Computed values

Formula  Symmetry  System  Functional  Surface electron affinity [eV]
tetragonal CdHg<sub>2</sub>S<sub>3</sub>(100)  I-4m2, No. 119  6.2 Å thick layer  HISS+SOC  4.1
orthorhombic Sr<sub>2</sub>CaMoO<sub>6</sub>(100)  Pmmn, No. 59  terminated by 2 O, with Sr<sub>2</sub>CaMoO<sub>2</sub> beneath, from the bulk band edges  r2SCAN meta-GGA  3.7
Ca2InNbO6  P21/c  (010) surface, ending in O over O and Ca, from the bulk band edges  HSE06 hybrid DFT  2.7
LaPtSbO6  P312  (11-20) surface, 5.3 Å film  r2SCAN meta-GGA  5.2
monoclinic ordered ZrSe<sub>1.5</sub>Te<sub>0.5</sub>  Cc, No. 9  two-dimensional crystal, 2-layer-thick film  HSE06+D3  5.0
rhombohedral CaIn<sub>2</sub>As<sub>2</sub>(10-11)  R-3m, No. 166  terminated by half a plane of Ca, with As beneath, from the bulk band edges  r2SCAN+rVV10  2.8
monoclinic YSc<sub>5</sub>N<sub>6</sub>(111)  C2/m, No. 12  YScN<sub>2</sub>-terminated, with Sc<sub>2</sub>N<sub>2</sub> beneath, from the bulk band edges  HSE06 hybrid DFT  2.5
KCuAlF6  Pnma  (101) surface, ending in F over Cu and K, from the bulk band edges  HSE06 hybrid DFT  3.5